Computed values

Formula & Symmetry & Functional & Result \\
\hline
SrSbIF5 & P21/c & r2SCAN+rVV10 & unit-cell volume 1247 Å³; number of atoms in the cell 64 \\
Y5Pd4In & P4/mmm & DFT (r2SCAN) & volume of the unit cell (10 atoms) 224.1 Å³ \\
Ga$_4$N$_3$P & P3m1, #156 & DFT (LDA) & unit-cell volume (Z = 1) 104.7 Å³; volume per atom 13.09 Å³ \\
UO$_3$ & P6/mmm, #191 & PET-OMat-S (machine-learned potential) & unit cell volume 54.77 Å³; number of atoms in the cell 4 \\